DFT results

formula	space group	method	isobaric heat capacity C_p at 300 K (PBEsol) [J/(mol K)]
Y2AgAu2	I4/mmm	PBEsol, quasi-harmonic to first order, at constant pressure, with the electrons' part, if any	127.0